Computed values

Ga2B4As3Sb3 (P3m1) by HSE06 hybrid DFT => unit cell volume 225.1 Å³, number of formula units Z 1
Al4Se3Po2 (C2/m) by r2SCAN meta-GGA => unit cell volume (Z = 2) 428.7 Å³
Ga4Al3InP8 (Pm) by GFN1-xTB (tight binding) => unit cell volume (16 atoms) 358.6 Å³
NbFeIrNi (Pmmm) by PET-OMat-S (machine-learned potential) => unit cell volume (Z = 1) 54.25 Å³
NiPt3Si8 (Pm-3m) by PET-OMAD-S (machine-learned potential) => unit cell volume (Z = 1) 182.1 Å³
spinel-type Fe2AlO4 by DFT (PBEsol) => unit cell volume (Z = 8) 561.0 Å³, volume per atom 10.02 Å³
Mg4CdHg5S2Se8 (Pm) by PET-MAD-S 1.6 (machine-learned potential) => unit cell volume 550.2 Å³, number of formula units Z 1
FeCoO2 (P3m1) by PET-OMat-S (machine-learned potential) (remark: doubtful: it relaxed to a cell whose proportions differ from the given one's by over 8%) => unit cell volume 122.9 Å³, number of formula units Z 3
ZrTa2Al4 (I4/mmm) by r2SCAN+SOC => unit cell volume (14 atoms) 243.7 Å³
La2TaNb3Ir4 (C222) by DFT (PBEsol) => unit cell volume 414.9 Å³, number of atoms in the cell 20, volume per atom 20.74 Å³
TaWC (P3m1) by r2SCAN meta-GGA => unit cell volume (3 atoms) 39.27 Å³
MnPt5Ga4 (P4/mmm) by MACE-MPA-0 (machine-learned potential) => unit cell volume (10 atoms) 151.8 Å³, volume per atom 15.18 Å³
LuAgSe2 (P212121) by PET-OMat-S (machine-learned potential) => unit cell volume (16 atoms) 386.5 Å³
Ag2SiS3 (P21/c) by r2SCAN meta-GGA => unit cell volume 515.5 Å³, number of atoms in the cell 24, volume per atom 21.48 Å³
GaGe2Si4As (R3m) by r2SCAN meta-GGA => unit cell volume (hexagonal axes, Z = 3) 513.6 Å³, volume per atom 21.40 Å³
Mg3Au2Zn (P4/mmm) by r2SCAN meta-GGA => unit cell volume 104.7 Å³, number of formula units Z 1
PtAu5Ag4 (P4/mmm) by PET-OMat-S (machine-learned potential) => unit cell volume (Z = 1) 175.3 Å³
platinum disulfide (Pa-3) by PET-OMAD-S (machine-learned potential) => unit cell volume 196.1 Å³, number of formula units Z 4, volume per atom 16.34 Å³
Au2Sn (P4/nmm) by r2SCAN meta-GGA => unit cell volume 123.3 Å³, number of atoms in the cell 6
CaB2SnO6 (R-3) by DFT (PBEsol) => unit cell volume (hexagonal axes) 330.8 Å³, number of atoms in the cell 30
InGa3Al4N8 (Pm) by PET-MAD-S 1.6 (machine-learned potential) => unit cell volume 182.0 Å³, number of formula units Z 1, volume per atom 11.37 Å³
Cd5SSe3Te (R3m) by DFT (PBEsol) => unit cell volume (hexagonal axes) 856.2 Å³, number of atoms in the cell 30, volume per atom 28.54 Å³
RuSi2 (Fm-3m) by SCAN => unit cell volume 178.0 Å³, number of formula units Z 4
MgMnBi2S4Br2 (C2/m) by r2SCAN meta-GGA (remark: not the ground state) => unit cell volume 478.7 Å³, number of formula units Z 2, volume per atom 23.94 Å³